Within MS-PBEl, a neutral As-on-Nb antisite in BaNbAs (P4/nmm) (24-atom cell, from the pure elements) (remark: doubtful: it includes the strain energy of another functional's geometry) is found to have a defect formation enthalpy ΔH_f of 0.5 eV. Neutral antisite tungsten on the tantalum sublattice in orthorhombic MoTaW2 (Immm, No. 71) (36-atom host supercell, chemical potentials taken from the elemental phases) was studied in HSE06 hybrid DFT (remark: doubtful: it includes the strain energy of another functional's geometry), where its defect formation enthalpy ΔH_f equals 0.4 eV. The neutral phosphorus vacancy in monoclinic CaPPt3 (Pm, No. 6) (30-atom host supercell, chemical potentials taken from the elemental phases) was studied in DFT (PBEsol), where its defect formation enthalpy ΔH_f equals 2.5 eV. Within r2SCAN meta-GGA, neutral antisite zirconium on the gold sublattice in orthorhombic AuInSnZr (Pmmm, No. 47) (32-atom host supercell, chemical potentials taken from the elemental phases) is found to have a defect formation enthalpy ΔH_f of 0.5 eV. Within HSE06 hybrid DFT, a neutral O vacancy (site 3 of 3) in BaGeAs2O8 (C2/m) (36-atom cell, from the pure elements) (remark: doubtful: two programs disagree under PBEsol) is found to have a defect formation enthalpy ΔH_f of 2.9 eV. The neutral sulfur vacancy (site 1 of 2) in rhombohedral S4Se3SiY8 (R-3m, No. 166) (32-atom host supercell, chemical potentials taken from the elemental phases) was studied in r²SCAN+D3(BJ)-ATM, where its defect formation enthalpy ΔH_f equals 4.8 eV. Within r2SCAN meta-GGA, a neutral Si vacancy (site 1 of 5) in SiGe (Pmm2) (64-atom cell, Ge-rich) (remark: doubtful: a label or description may not fit the structure that was computed) is found to have a defect formation enthalpy ΔH_f of 3.3 eV. Within DFT-LDA, a neutral La-on-Ga antisite (next to 7 Ga, 1 La and 6 Zn) in LaZn5Ga7 (C2) (26-atom cell, from the pure elements) (remark: doubtful: it includes the strain energy of another functional's geometry) is found to have a defect formation enthalpy ΔH_f of -0.6 eV. Within r2SCAN meta-GGA, the neutral manganese vacancy in antiperovskite Mn3NZn (Mn-rich regime) is found to have a defect formation enthalpy ΔH_f of 0.9 eV. Within r2SCAN meta-GGA, the neutral copper vacancy in tetragonal Cu3RuY4 (P4/mmm, No. 123) (2h site at (0.5, 0.5, 0.25), Cu-rich conditions) is found to have a defect formation enthalpy ΔH_f of 0.8 eV. A neutral Te vacancy in IrOsSbTeSeS (Pc) (Te-rich) was studied in r²SCAN+rVV10, where its defect formation enthalpy ΔH_f equals 4.6 eV. The neutral nickel vacancy in monoclinic Na4Nb2Ni5O12 (P2, No. 3) (Ni-rich regime) was studied in r²SCAN+U, where its defect formation enthalpy ΔH_f equals 1.3 eV. Within r2SCAN meta-GGA, the neutral nitrogen vacancy (site 3 of 5) in orthorhombic ordered In0.5Ga0.5N (Amm2, No. 38) (32-atom host supercell, chemical potentials taken from the elemental phases) is found to have a defect formation enthalpy ΔH_f of 1.8 eV. The neutral rhodium vacancy in tetragonal Ga2RhRu (P4/mmm, No. 123) (32-atom host supercell, chemical potentials taken from the elemental phases) was studied in r²SCAN+SOC (remark: doubtful: it includes the strain energy of another functional's geometry), where its defect formation enthalpy ΔH_f equals 1.5 eV. Within r²SCAN+D3(BJ), a neutral C interstitial in ilmenite CdSnO3 (R-3) (40-atom cell, from the pure elements) is found to have a defect formation enthalpy ΔH_f of 5.5 eV. A neutral Cu vacancy in Gd2CuO4 (I4/mmm) (Cu-rich) was studied in r2SCAN meta-GGA, where its defect formation enthalpy ΔH_f equals 1.8 eV. The neutral hydrogen self-interstitial in orthorhombic rubidium hydrosulfide (Cmcm, No. 63) (24-atom host supercell, chemical potentials taken from the elemental phases) was studied in HSE06 hybrid DFT (remark: doubtful: it includes the strain energy of another functional's geometry), where its defect formation enthalpy ΔH_f equals 1.9 eV. The neutral iridium vacancy (site 1 of 3) in tetragonal AlGe3Ir4Sr2 (P-4m2, No. 115) (30-atom host supercell, chemical potentials taken from the elemental phases) was studied in r²SCAN+SOC, where its defect formation enthalpy ΔH_f equals 1.5 eV. A neutral Hg vacancy in HgGa4As4Se (R3m) (Hg-rich) was studied in r²SCAN+rVV10, where its defect formation enthalpy ΔH_f equals 1.2 eV. Within r2SCAN meta-GGA, the neutral oxygen vacancy in monoclinic Ni2O15V8 (C2/c, No. 15) (O-rich regime) is found to have a defect formation enthalpy ΔH_f of 4.9 eV. Within SevenNet-l3i5+D3(BJ) (machine-learned potential), neutral helium in an interstitial position in trigonal CuF6LiSr (P312, No. 149) (27-atom host supercell, chemical potentials taken from the elemental phases) is found to have a defect formation enthalpy ΔH_f of -0.4 eV. The neutral germanium vacancy (site 2 of 3) in monoclinic ordered Sn0.5Ge0.5Te (C2, No. 5) (36-atom host supercell, chemical potentials taken from the elemental phases) was studied in DFT (PBEsol) (remark: doubtful), where its defect formation enthalpy ΔH_f equals 0.1 eV. Within vdW-DF2, neutral copper in an interstitial position in trigonal ordered PtS1.5Se0.5 (P3m1, No. 156) (36-atom host supercell, chemical potentials taken from the elemental phases) (remark: doubtful: it includes the strain energy of another functional's geometry) is found to have a defect formation enthalpy ΔH_f of 1.6 eV. The neutral copper vacancy in hexagonal AlCu2Hf (P63/mmc, No. 194) (32-atom host supercell, chemical potentials taken from the elemental phases) was studied in DFT (PBEsol), where its defect formation enthalpy ΔH_f equals 1.4 eV. A neutral B interstitial in TaV2Mn3 (P4/mmm) (24-atom cell, from the pure elements) was studied in AM05 (remark: doubtful: it includes the strain energy of another functional's geometry), where its defect formation enthalpy ΔH_f equals 1.4 eV. The neutral tantalum vacancy in α-pentatantalum trisilicide (I4/mcm, No. 140) (4b site (0, 0.5, 0.25), under Ta-rich conditions) was studied in r2SCAN meta-GGA, where its defect formation enthalpy ΔH_f equals 2.5 eV. Within vdW-DF2, neutral antisite arsenic on the sulfur sublattice in cubic AsCu3S4 (P-43m, No. 215) (32-atom host supercell, chemical potentials taken from the elemental phases) (remark: doubtful: it includes the strain energy of another functional's geometry) is found to have a defect formation enthalpy ΔH_f of 1.7 eV. A neutral O vacancy (site 2 of 8) in Mg5Zn3O8 (Pm) (32-atom cell, from the pure elements) was studied in MACE-MPA-0 (machine-learned potential), where its defect formation enthalpy ΔH_f equals 5.7 eV. Neutral antisite indium on the platinum sublattice (next to 4 In and 8 Pt) in tetragonal InPt6W (P4/mmm, No. 123) (32-atom host supercell, chemical potentials taken from the elemental phases) was studied in SevenNet-l3i5 (machine-learned potential), where its defect formation enthalpy ΔH_f equals 0.5 eV. Within DFT (PBEsol), the neutral thallium vacancy (site 2 of 2) in rhombohedral Br6InScTl2 (R3, No. 146) (30-atom host supercell, chemical potentials taken from the elemental phases) is found to have a defect formation enthalpy ΔH_f of 1.6 eV. The neutral gallium self-interstitial in trigonal CsF6FeGa (P312, No. 149) (27-atom host supercell, chemical potentials taken from the elemental phases) was studied in r2SCAN meta-GGA, where its defect formation enthalpy ΔH_f equals 3.3 eV. Within PET-OMat-S (machine-learned potential), the neutral iron vacancy in tetragonal FeMn2Si (I4/mmm, No. 139) (32-atom host supercell, chemical potentials taken from the elemental phases) is found to have a defect formation enthalpy ΔH_f of 1.2 eV.